C6H4ClOTl (space group I-4) was studied in r²SCAN+rVV10, where its shear modulus equals 4.2 GPa, its Young's modulus equals 11.4 GPa, its Poisson ratio equals 0.35, its density equals 3.21 g/cm³, its hydrostatic bulk modulus equals 12.7 GPa and its universal anisotropy index equals 1.7.